First-principles data

SrCa2S3 [Immm] | r2SCAN+SOC | valence-band split-off energy: 0.096 eV | magnitude of the valence-band spin splitting: 0.00 meV | k-linear spin-splitting coefficient of the valence band: 0.00 eV Å | spin-splitting energy ΔE (CB): 0.00 meV | spin-splitting coefficient αCB: 0.00 eV Å
Cs2RbGaF6 [Fm-3m] | r2SCAN+SOC | valence-band split-off energy: 0.032 eV | magnitude of the valence-band spin splitting: 0.00 meV | k-linear spin-splitting coefficient of the valence band: 0.00 eV Å | spin-splitting energy ΔE (CB): 0.00 meV | spin-splitting coefficient αCB: 0.00 eV Å
BaSrYSbO6 [F-43m] | r2SCAN+SOC | valence-band split-off energy: 0.018 eV | magnitude of the valence-band spin splitting: 0.00 meV | spin-splitting energy ΔE (CB): 0.00 meV
CsCl-type CsF | r2SCAN+SOC | valence-band split-off energy: 0.17 eV | magnitude of the valence-band spin splitting: 0.00 meV | k-linear spin-splitting coefficient of the valence band: 0.00 eV Å | spin-splitting energy ΔE (CB): 0.00 meV | spin-splitting coefficient αCB: 0.00 eV Å